Computed values

Crystal	Symmetry	Method	Result
RhNi₃	Pm3̄m	HSEsol	total magnetic moment 4.11 μB/formula unit
BaReO3	Pm-3m	r²SCAN	net moment 0.00 μB/formula unit